Simulation summary

At the r2SCAN + SOC level, Fe4 Sc1 Sn6 [I-42m] shows an orbital contribution to the Sc magnetic moment with spins oriented along the c axis of 0.000 Bohr magnetons. At the r2SCAN+rVV10 shifted to the HSE06 gap level, As1 Rb1 [P212121] shows a refractive index at 589 nm for light polarized along a of 2.73, a refractive index n along [010] at λ = 589 nm of 2.98 and a refractive index n_c at 589 nm of 2.85. According to r²SCAN, Pd3Au [I4/mmm] has a ρλ along the worst axis of 11.1 ×10⁻¹⁶ Ω m² and a transport spin polarization of 1 %. At the r2SCAN+rVV10 level, ThPuCl6 [R-3] shows a magnetic moment per atom of 0.75 Bohr magnetons per atom.